DFT results

According to r2SCAN+rVV10, BiMgInCl6 (P-31c, trigonal) has a conduction-band effective mass of 0.98 mₑ.
According to HSE06, Ga3BPAs2Sb (P1, triclinic) (remark: doubtful) has a conduction-band effective mass of 0.19 mₑ.
At the r2SCAN+rVV10 level, BeSO4·4H2O (I-4c2, tetragonal) shows a conduction-band effective mass of 0.56 mₑ.
According to r2SCAN+rVV10, CaLaPS (R3m, rhombohedral) has a conduction-band effective mass of 0.38 mₑ.